Calculated properties

With r²SCANh, we obtain for Mn3AsPo2 [I4/mmm, #139] a band gap calculated with the r2SCANh hybrid functional of 1.06 eV and an offset of the lowest direct bandgap above the fundamental bandgap with the r2SCANh hybrid functional of 0.02 eV. With r²SCANh, we obtain for CoZnCa3O6 [R-3c, #167] a band gap calculated with the r2SCANh hybrid functional of 2.14 eV and an offset of the lowest direct bandgap above the fundamental bandgap with the r2SCANh hybrid functional of 0.00 eV.